DFT results

Na2KSbI6 (space group R3, rhombohedral)
functional: r²SCAN+rVV10
Sb NQCC (absolute value): 5.26 MHz
Sb NQR frequency ν_NQR (highest line): 1.58 MHz

C16H11NO (space group P-1, triclinic)
functional: r²SCAN+rVV10
N NQCC (absolute value): 4.34 MHz
N NQR frequency ν_NQR (highest line): 3.44 MHz

CuNi4La (space group P-6m2, hexagonal)
functional: DFT-r2SCAN
Cu NQCC (absolute value): 32.8 MHz
Cu NQR frequency ν_NQR (highest line): 16.4 MHz

MoRbCsSe4 (space group P21/m, monoclinic)
functional: r²SCAN+rVV10
Rb NQCC (absolute value): 8.06 MHz
Rb NQR frequency ν_NQR (highest line): 4.38 MHz
principal EFG component V_zz at the Mo site: -0.99 ×10²¹ V/m²
asymmetry parameter η of the Mo EFG tensor: 0.92
Mo NQCC (absolute value): 0.524 MHz
Mo NQR frequency ν_NQR (highest line): 0.141 MHz

ScZrZn3 (space group Cmcm)
functional: DFT-r2SCAN
Zr NQCC (absolute value): 46.0 MHz
Zr NQR frequency ν_NQR (highest line): 13.8 MHz

PdSrBa (space group Imma, orthorhombic)
functional: DFT-r2SCAN
Sr NQCC (absolute value): 43.0 MHz
Sr NQR frequency ν_NQR (highest line): 6.75 MHz
principal EFG component V_zz at the Pd site: -1.87 ×10²¹ V/m²
asymmetry parameter η of the Pd EFG tensor: 0.67
Pd NQCC (absolute value): 29.9 MHz
Pd NQR frequency ν_NQR (highest line): 8.35 MHz

BaAgTlCl6 (space group P312, trigonal)
functional: r²SCAN+rVV10
Ba NQCC (absolute value): 4.62 MHz
Ba NQR frequency ν_NQR (highest line): 2.31 MHz
principal EFG component V_zz at the Cl site: 12.1 ×10²¹ V/m²
asymmetry parameter η of the Cl EFG tensor: 0.52
Cl NQCC (absolute value): 23.9 MHz
Cl NQR frequency ν_NQR (highest line): 12.5 MHz

Al5HfMg2 (space group I4/mmm, tetragonal)
functional: DFT-r2SCAN
Hf NQCC (absolute value): 677 MHz
Hf NQR frequency ν_NQR (highest line): 145 MHz

ZnCuV (space group Cmme, orthorhombic)
functional: DFT-r2SCAN
Cu NQCC (absolute value): 5.76 MHz
Cu NQR frequency ν_NQR (highest line): 2.89 MHz
principal EFG component V_zz at the Zn site: 1.42 ×10²¹ V/m²
asymmetry parameter η of the Zn EFG tensor: 0.69
Zn NQCC (absolute value): 4.20 MHz
Zn NQR frequency ν_NQR (highest line): 1.17 MHz

Rb2KVS4 (space group Pmmn)
functional: r²SCAN+rVV10
K NQCC (absolute value): 1.32 MHz
K NQR frequency ν_NQR (highest line): 0.661 MHz
principal EFG component V_zz at the V site: 1.19 ×10²¹ V/m²
asymmetry parameter η of the V EFG tensor: 0.49
V NQCC (absolute value): 1.49 MHz
V NQR frequency ν_NQR (highest line): 0.311 MHz

In5Co2Mg (space group P42/m, tetragonal)
functional: DFT-r2SCAN
Co NQCC (absolute value): 15.4 MHz
Co NQR frequency ν_NQR (highest line): 2.96 MHz

Rb2Li2CeSe4 (space group C2/m)
functional: r²SCAN+rVV10
Li NQCC (absolute value): 0.040 MHz
Li NQR frequency ν_NQR (highest line): 0.021 MHz
principal EFG component V_zz at the Ce site: 7.46 ×10²¹ V/m²
asymmetry parameter η of the Ce EFG tensor: 0.11

PdRu2La6 (space group C2/m, monoclinic)
functional: DFT-r2SCAN
Pd NQCC (absolute value): 118 MHz
Pd NQR frequency ν_NQR (highest line): 34.2 MHz

GdRbP2S6 (space group P-1, triclinic)
functional: r²SCAN+rVV10
Gd NQCC (absolute value): 287 MHz
Gd NQR frequency ν_NQR (highest line): 150 MHz

Bi2Ni4ZrHf2Sb2 (space group I-42m, tetragonal)
functional: DFT-r2SCAN
Sb NQCC (absolute value): 95.2 MHz
Sb NQR frequency ν_NQR (highest line): 28.5 MHz

Ba2O2F6 (space group P-1, triclinic)
functional: DFT-r2SCAN
O NQCC (absolute value): 8.45 MHz
O NQR frequency ν_NQR (highest line): 2.41 MHz